Simulation summary

| Compound | Space group | System | Theory | Result | observed |
|---|---|---|---|---|---|
| zinc blende cadmium(II) telluride | - | shear strain of +1.5% between the [001] and [110] directions | GLLB-SC | theoretical band gap Eg 1.3 eV | unstrained CdTe (cubic, F-43m): band gap 1.44 eV (direct) |
| Hf3NiPdAuAl3 | P-6 | - | r2SCAN meta-GGA | 5d-projected local density of states at the Fermi level per eV per hafnium atom 0.48; 3d-projected local density of states at the Fermi level per eV per nickel atom 0.17; 4d-projected local density of states at the Fermi level per eV per palladium atom 0.14; 5d-projected local density of states at the Fermi level per eV per gold atom 0.071; 3p-projected local density of states at the Fermi level per eV per aluminum atom 0.17 | - |
| Pt3PdLa3 | Imm2 | - | r2SCAN meta-GGA | free-carrier plasma energy without interband screening 3.56 eV; lowest of the three principal unscreened plasma energies 3.33 eV; lowest plasmon excitation energy 11.15 eV; αs (opaque sample) 49 %; light transmittance τv of a 10 nm layer 26 %; spectral width of the indefinite-permittivity range 0.00 eV | - |
| C4H9N4Sb | P-1 | - | r2SCAN+rVV10 | bulk modulus 10 GPa | - |